Computed values

Task: estimate the r2SCAN result for CdBiSb in P1, #1.
Answer: unit-cell volume 187.4 Å³ and number of formula units Z 2

Q: What does r2SCAN give for Cu2Si3 in P-3m1, #164?
A: The unit-cell volume is 72.76 Å³, the number of atoms in the cell is 5 and the volume per atom is 14.55 Å³.